Q: What does r²SCAN give for Hf2O3(CO3) in P321?
A: The shear modulus of elasticity is 52 GPa and the tensile modulus is 133 GPa.

Q: What does r²SCAN give for Ti3Pd4Zn2 in C2/m?
A: The free-carrier plasma frequency is 2.30 eV, the rms electron group velocity at EF is 2.48 ×10⁵ m/s, the ρ·λ is 25.8 ×10⁻¹⁶ Ω m², the lowest free-carrier plasma energy is 1.41 eV, the maximum plasma frequency is 3.27 eV and the resistivity–mean free path product along the best axis is 13.6 ×10⁻¹⁶ Ω m².

Task: estimate the r²SCAN+SOC result for CuGaZn2 in P6_3/mmc.
Answer: E_f 0.0 eV/atom

Task: estimate the r²SCAN result for FeHf2Ta in P4/mmm.
Answer: worst-axis ρ0λ 17.5 ×10⁻¹⁶ Ω m² and transport spin polarisation -7 %

Q: What does r²SCAN+rVV10 give for Fr3KH4 in Cmmm?
A: The m*_DOS (electrons) is 0.44 m0, the 300 K effective density of conduction-band states NC is 7.4e+18 cm⁻³, the energy of the next conduction band above the lowest one is 0.48 eV, the hole effective mass is 0.69 m0, the hole DOS mass mdh is 1.1 m0 and the VB effective density of states at 300 K is 2.8e+19 cm⁻³.

Task: estimate the r²SCAN result for CaFN in C2/m.
Answer: electron effective mass along b 1.3 m0 and a-axis electron effective mass 1.4 m0

Task: estimate the GGA-PBEsol result for FeNb2 in I4/mmm.
Answer: V/N 15 Å³ per atom

Q: What does r²SCAN+rVV10 give for a single Rb ↔ Te site swap in Mo3RbTe3 in P6_3/m (charge: 0) (remark: ends as another defect, in which an exchanged atom lies far from the site that it was given)?
A: The energy required to interchange two atoms on nearby lattice sites is 4.67 eV.

Task: estimate the r²SCAN+rVV10 result for TiAl (101) bonded to Sr-terminated orthorhombic perovskite-structured SrHfO3 (101) (remark: this method failed a lab check: a work of adhesion's change between two substrates).
Answer: separation work 1.28 J/m2, interfacial work of adhesion (bounded above by 2γ of the metal) 1.28 J/m2 and equilibrium wetting angle θeq 112 degrees

Q: What does a calculation of effective masses (r²SCAN on HSE06's structure, without spin-orbit coupling) give for BaBrNSr in R3m?
A: The energy separation between the CBM and the opposite-spin conduction band edge is 0.00 eV, the CB to CB+1 separation ΔE at the CBM k-point is 2.23 eV, the smallest energy separation to the next band among states near the valence band maximum is 0.06 eV, the mh* along the lightest direction is 6.22 m0, the depth of the highest opposite-spin valence state below the valence band maximum is 0.00 eV and the separation ΔE between the top valence band and the next lower band at the hole band edge is 0.19 eV.

Task: estimate the r²SCAN with HSE06 band edges result for interstitial N in N3NbSr2 in C2/c (in the growth limit that most favours this defect) (remark: further charges may be stable).
Answer: E_f(q = +3, EF = E_VBM) -0.01 eV, E_f(q = +2, EF = E_VBM) 0.34 eV, E_f(q = +1, EF = E_VBM) 0.67 eV, E_f(q = 0, EF = E_VBM) 1.77 eV, E_f(q = -1, EF = E_VBM) 4.02 eV and E_f(q = -2, EF = E_VBM) 7.72 eV

Q: What does r²SCAN give for ScNbFe2 in P4/mmm?
A: The average Bader volume per Sc atom is 10.8 Å^3, the average Bader volume per Nb atom is 14.5 Å^3 and the average Bader volume per Fe atom is 17.2 Å^3.